r2SCAN+rVV10 gives TlAsTe2 (R-3m) a shear modulus G of 24 GPa and a Young modulus of 59 GPa.
r2SCAN meta-GGA predicts that Y5Pt2O12 (C2/m) has a shear modulus G of 70.2 GPa, a Young modulus of 184 GPa, a ν of 0.31, a D_calc of 6.77 g/cm3, a bulk modulus of 161 GPa and an A_U of 0.29.